When F4PdSr in I4/mcm, No. 140 is calculated with r2SCAN, the Fröhlich α (electrons) is 5.85 and the mean energy of the longitudinal polar phonons is 40 meV. When chalcopyrite MgN2Si is calculated with r2SCAN, the Fröhlich α (electrons) is 0.931, the polaron binding energy for electrons is 97 meV, the e⁻ polaron eff. mass is 0.50 m_0, the Fröhlich coupling constant α for holes is 1.85, the polaronic binding energy of a hole is 195 meV and the polaron mass for holes is 2.3 m_0. When K3S4Ta in Pnma, No. 62 is calculated with r2SCAN+rVV10 and r2SCAN, the Fröhlich α (electrons) is 7.51, the Fröhlich coupling constant α for holes is 5.60 and the mean energy of the longitudinal polar phonons is 20 meV. When beta-Ag2MoO4 is calculated with r2SCAN, the Fröhlich α (electrons) is 2.26, the polaron binding energy for electrons is 78 meV, the e⁻ polaron eff. mass is 1.4 m_0, the Fröhlich coupling constant α for holes is 4.01, the polaronic binding energy of a hole is 143 meV and the polaron mass for holes is 7.7 m_0. We ran r2SCAN on AlCaOP in Pmc2_1, No. 26 and found that its Fröhlich α (electrons) is 0.950, its polaron binding energy for electrons is 54 meV, its e⁻ polaron eff. mass is 0.39 m_0, its Fröhlich coupling constant α for holes is 1.71, its polaronic binding energy of a hole is 99 meV and its polaron mass for holes is 1.5 m_0. We ran r2SCAN+rVV10 and r2SCAN on BaMg5Bi4 in P-3m1 and found that its Fröhlich α (electrons) is 0.580, its polaron binding energy for electrons is 12 meV, its e⁻ polaron eff. mass is 0.33 m_0, its Fröhlich coupling constant α for holes is 0.541, its polaronic binding energy of a hole is 11 meV and its mean energy of the longitudinal polar phonons is 20 meV. When K2P3 in Fmmm, No. 69 is calculated with r2SCAN+rVV10 and r2SCAN, the Fröhlich α (electrons) is 1.63, the polaron binding energy for electrons is 36 meV, the e⁻ polaron eff. mass is 0.84 m_0, the Fröhlich coupling constant α for holes is 1.68, the polaronic binding energy of a hole is 37 meV and the polaron mass for holes is 0.98 m_0. We ran r2SCAN on cubic F2Sr in Fm-3m, No. 225 and found that its Fröhlich α (electrons) is 3.82, its polaron binding energy for electrons is 194 meV, its e⁻ polaron eff. mass is 1.3 m_0, its Fröhlich coupling constant α for holes is 9.48 and its mean energy of the longitudinal polar phonons is 48 meV. When Bi2BrHoO4 in P4/mmm, No. 123 is calculated with r2SCAN, the Fröhlich α (electrons) is 1.39, the polaron binding energy for electrons is 62 meV, the e⁻ polaron eff. mass is 0.34 m_0, the Fröhlich coupling constant α for holes is 2.76, the polaronic binding energy of a hole is 127 meV and the mean energy of the longitudinal polar phonons is 44 meV. When orthorhombic GeS2 in Fdd2, No. 43 is calculated with r2SCAN+rVV10 and r2SCAN, the Fröhlich α (electrons) is 1.37, the polaron binding energy for electrons is 49 meV, the e⁻ polaron eff. mass is 1.5 m_0, the Fröhlich coupling constant α for holes is 2.87, the polaronic binding energy of a hole is 106 meV and the polaron mass for holes is 8.7 m_0. We ran r2SCAN on FGe4Na5Nd4O16 in I-4, No. 82 and found that its Fröhlich α (electrons) is 2.79, its polaron binding energy for electrons is 144 meV, its e⁻ polaron eff. mass is 0.82 m_0, its Fröhlich coupling constant α for holes is 13.7 and its mean energy of the longitudinal polar phonons is 50 meV. We ran r2SCAN on HP-Bi2O3 in P31c and found that its Fröhlich α (electrons) is 1.30, its polaron binding energy for electrons is 65 meV, its e⁻ polaron eff. mass is 0.42 m_0, its Fröhlich coupling constant α for holes is 3.11 and its polaronic binding energy of a hole is 159 meV. We ran r2SCAN+rVV10 and r2SCAN on InSiTe3 in P-31m, No. 162 and found that its Fröhlich α (electrons) is 0.470, its polaron binding energy for electrons is 7.8 meV, its e⁻ polaron eff. mass is 0.30 m_0, its Fröhlich coupling constant α for holes is 0.573, its polaronic binding energy of a hole is 9.5 meV and its polaron mass for holes is 0.45 m_0. We ran r2SCAN on O8SiZr3 in I-42m, No. 121 and found that its Fröhlich α (electrons) is 3.06, its polaron binding energy for electrons is 240 meV, its e⁻ polaron eff. mass is 3.3 m_0, its Fröhlich coupling constant α for holes is 3.77, its polaronic binding energy of a hole is 299 meV and its polaron mass for holes is 6.1 m_0. When B2BeC2 in Pmmn, No. 59 is calculated with r2SCAN, the Fröhlich α (electrons) is 0.130, the polaron binding energy for electrons is 15 meV, the e⁻ polaron eff. mass is 0.21 m_0, the Fröhlich coupling constant α for holes is 0.303 and the polaronic binding energy of a hole is 34 meV. We ran r2SCAN+rVV10 and r2SCAN on As3Cd4Cs in P4/mmm, No. 123 and found that its Fröhlich α (electrons) is 0.403, its polaron binding energy for electrons is 7.3 meV, its Fröhlich coupling constant α for holes is 0.777, its polaronic binding energy of a hole is 15 meV and its mean energy of the longitudinal polar phonons is 18 meV. We ran r2SCAN on rock-salt LiCl in Fm-3m and found that its Fröhlich α (electrons) is 3.10, its polaron binding energy for electrons is 161 meV, its e⁻ polaron eff. mass is 0.91 m_0, its Fröhlich coupling constant α for holes is 7.64 and its mean energy of the longitudinal polar phonons is 50 meV.